crystal, space group, method, cell volume V [Å³], number of atoms in the cell
HgZn2S2Te, P3m1, r2SCAN meta-GGA, 147.8, 6
Al3SbAs2, I-4m2, r2SCAN meta-GGA, 299.7, 12